PBE0 predicts that Zn6VO16P3 (P1) has a unit cell volume (Z = 1) of 351.5 Å³ and a volume per atom of 13.52 Å³.
DFT-HSE06 gives tetragonal yttrium sulfofluoride a unit cell volume (Z = 2) of 96.90 Å³.
DFT-PBE predicts that GaInPSb (P3m1) has a unit cell volume of 112.6 Å³, a number of formula units Z of 1 and a volume per atom of 28.15 Å³.
DFT (LDA) gives Ag (metallic silver) a volume of the conventional unit cell (4 atoms) of 64.11 Å³ and a volume per atom of 16.03 Å³.
r2SCAN+rVV10 predicts that HfTe2 (P63/mmc) has a unit cell volume (6 atoms) of 185.8 Å³.
r2SCAN+rVV10 predicts that ThN2H2 (P21/m) has a volume of the unit cell (Z = 2) of 111.7 Å³ and a volume per atom of 11.17 Å³.
DFT-PBEsol predicts that BaSrScFeO6 (F-43m) has a unit-cell volume of 486.7 Å³ and a number of atoms in the cell of 40.
rVV10 gives FeBr2 (P-3m1) a unit-cell volume of 74.85 Å³ and a number of formula units Z of 1.
DFT-r2SCAN predicts that RhMn3S6 (R-3) has a unit cell volume (hexagonal axes) of 523.8 Å³ and a number of formula units Z of 3.
DFT-PBE gives WKF7 (R3m) a unit cell volume (hexagonal axes) of 744.7 Å³, a number of formula units Z of 3 and a volume per atom of 27.58 Å³.
PBE0 gives Al7Cu4SbO16 (P2/m) a cell volume (28 atoms) of 275.2 Å³.
DFT-HSE06 predicts that Ta3Au (P4/mmm) has a unit cell volume (Z = 1) of 71.05 Å³.